crystal & symmetry & case & theory & mean isomer shift against NpAl2 [mm/s] \\
\hline
Ba3ScNp2O9 & Cm & 237Np Mössbauer spectrum & r²SCAN & -26 \\